Calculated properties

* CsLaSe2 [R-3m]: r2SCAN-L unit-cell volume (hexagonal axes, 12 atoms) 432.6 Å³
* CsVO3 [Imma]: r2SCAN volume of the unit cell (20 atoms) 407.4 Å³, volume per atom 20.37 Å³
* orthorhombic Ni<sub>3</sub>Mn<sub>3</sub>Ge<sub>2</sub> [Amm2]: PET-OMat-S (machine-learned potential) unit-cell volume (16 atoms) 189.1 Å³
* cubic Ga<sub>3</sub>Lu [Pm-3m]: PBEsol volume of the unit cell (4 atoms) 70.99 Å³, volume per atom 17.75 Å³